At the r2SCAN+rVV10 level, C9H14O5 (P21, No. 4) shows a nearest neighbours (H–O) of 0.98 Å, a nearest neighbours (C–H) of 1.09 Å and a nearest neighbours (C–O) of 1.22 Å.
At the r2SCAN level, PaPu6O12 (R-3) shows a nearest neighbours (Pa–O) of 2.19 Å and a nearest neighbours (Pu–O) of 2.29 Å.
According to r2SCAN, Sc3ZrCu4 (P4/mmm, No. 123) has a nearest neighbours (Sc–Cu) of 2.80 Å and a nearest neighbours (Zr–Cu) of 2.83 Å.
At the r2SCAN level, RuAl3 (Cmcm, No. 63) shows a nearest neighbours (Ru–Al) of 2.53 Å.
According to r2SCAN+rVV10, BaLaSe2 (P63/mmc, No. 194) has a nearest neighbours (La–Se) of 3.06 Å and a nearest neighbours (Ba–Se) of 3.26 Å.
According to r2SCAN, La2YPt4Ga3 (P-4m2, No. 115) has a nearest neighbours (Pt–Ga) of 2.51 Å, a nearest neighbours (Y–Pt) of 2.79 Å and a nearest neighbours (La–Ga) of 3.29 Å.
According to r2SCAN, Sc4RuIn3 (P4/mmm, No. 123) has a nearest neighbours (Sc–Ru) of 2.77 Å and a nearest neighbours (Sc–In) of 3.09 Å.
At the r2SCAN level, Ba3CeSn2O9 (P-3m1, No. 164) shows a nearest neighbours (Sn–O) of 2.05 Å, a nearest neighbours (Ce–O) of 2.21 Å and a nearest neighbours (Ba–O) of 2.95 Å.
At the r2SCAN+U+rVV10 level, CsRb2WCl8 (P-1) shows a nearest neighbours (W–Cl) of 2.32 Å, a nearest neighbours (Rb–Cl) of 3.16 Å and a nearest neighbours (Cs–Cl) of 3.29 Å.
According to r2SCAN, YSc2MgPt2 (P-3m1) has a nearest neighbours (Sc–Pt) of 2.73 Å, a nearest neighbours (Sc–Mg) of 2.95 Å and a nearest neighbours (Y–Pt) of 3.16 Å.
At the r2SCAN level, Mg6In12Sn (R-3m, No. 166) shows a nearest neighbours (In–In) of 2.92 Å, a nearest neighbours (Mg–Sn) of 3.04 Å and a nearest neighbours (Mg–In) of 3.06 Å.
At the r2SCAN level, Hf2IrGa (P21/m, No. 11) shows a nearest neighbours (Ir–Ga) of 2.72 Å and a nearest neighbours (Hf–Ir) of 2.75 Å.
At the r2SCAN level, RbLiCrO4 (P63, No. 173) shows a nearest neighbours (Cr–O) of 1.64 Å, a nearest neighbours (Li–O) of 1.93 Å and a nearest neighbours (Rb–O) of 2.95 Å.
At the r2SCAN level, NbRh2Pt6 (P42/mnm, No. 136) shows a nearest neighbours (Rh–Pt) of 2.70 Å, a nearest neighbours (Nb–Rh) of 2.72 Å and a nearest neighbours (Nb–Pt) of 2.74 Å.
At the r2SCAN+rVV10 level, Cs2NaYbI6 (Fm-3m, No. 225) shows a nearest neighbours (Yb–I) of 2.98 Å, a nearest neighbours (Na–I) of 3.05 Å and a nearest neighbours (Cs–I) of 4.26 Å.
At the r2SCAN level, Nb2FeNi9 (P4/mmm, No. 123) shows a nearest neighbours (Fe–Ni) of 2.50 Å, a nearest neighbours (Ni–Ni) of 2.50 Å and a nearest neighbours (Nb–Ni) of 2.53 Å.
According to r2SCAN, Pt9ZnSb2 (P4/mmm, No. 123) has a nearest neighbours (Pt–Pt) of 2.77 Å, a nearest neighbours (Pt–Sb) of 2.77 Å and a nearest neighbours (Pt–Zn) of 2.77 Å.
At the r2SCAN+rVV10 level, AgW6Te6 (C2/m, No. 12) shows a nearest neighbours (W–W) of 2.64 Å, a nearest neighbours (W–Te) of 2.83 Å and a nearest neighbours (Ag–Te) of 2.89 Å.
According to r2SCAN, Al4CO4 (Cmc21) has a nearest neighbours (Al–O) of 1.75 Å and a nearest neighbours (Al–C) of 1.90 Å.
At the r2SCAN level, AcGa2BO6 (C2/c, No. 15) shows a nearest neighbours (B–O) of 1.45 Å, a nearest neighbours (Ga–O) of 1.81 Å and a nearest neighbours (Ac–O) of 2.49 Å.
At the r2SCAN level, Sc3MnRh4 (R-3m, No. 166) shows a nearest neighbours (Sc–Rh) of 2.66 Å and a nearest neighbours (Mn–Rh) of 2.73 Å.
At the r2SCAN+rVV10 level, Rb2YAcS4 (P2/m, No. 10) shows a nearest neighbours (Y–S) of 2.78 Å, a nearest neighbours (Ac–S) of 2.96 Å and a nearest neighbours (Rb–S) of 3.29 Å.
At the r2SCAN level, Sr2Pd3Sn4 (Fmmm, No. 69) shows a nearest neighbours (Pd–Sn) of 2.70 Å and a nearest neighbours (Sr–Sn) of 3.46 Å.
According to r2SCAN, Sc4CoGa3 (P4/mmm, No. 123) has a nearest neighbours (Sc–Co) of 2.74 Å and a nearest neighbours (Sc–Ga) of 2.88 Å.
At the r2SCAN level, Ta2AlB (P63/mmc) shows a nearest neighbours (Ta–B) of 2.22 Å and a nearest neighbours (Ta–Al) of 2.86 Å.
At the r2SCAN level, La6YIn5 (Cmmm, No. 65) shows a nearest neighbours (La–In) of 3.33 Å and a nearest neighbours (Y–In) of 3.49 Å.
At the r2SCAN level, Am2Pd2Zn (Immm, No. 71) shows a nearest neighbours (Pd–Zn) of 2.60 Å and a nearest neighbours (Am–Pd) of 3.06 Å.
At the r2SCAN level, LaRh4In6 (I-42m, No. 121) shows a nearest neighbours (Rh–In) of 2.63 Å and a nearest neighbours (La–Rh) of 3.24 Å.
According to r2SCAN+U+rVV10, Na2Fe2Cl7 (P21) has a nearest neighbours (Fe–Cl) of 2.17 Å and a nearest neighbours (Na–Cl) of 2.68 Å.
According to r2SCAN, Na3LiTi2F12 (P-421c, No. 114) has a nearest neighbours (Ti–F) of 1.86 Å, a nearest neighbours (Li–F) of 1.87 Å and a nearest neighbours (Na–F) of 2.25 Å.
According to r2SCAN, GdGa (Cmcm, No. 63) has a nearest neighbours (Ga–Ga) of 2.58 Å and a nearest neighbours (Gd–Ga) of 3.08 Å.
According to r2SCAN, Sr2CdPuO6 (P21/c, No. 14) has a nearest neighbours (Pu–O) of 2.05 Å, a nearest neighbours (Cd–O) of 2.28 Å and a nearest neighbours (Sr–O) of 2.49 Å.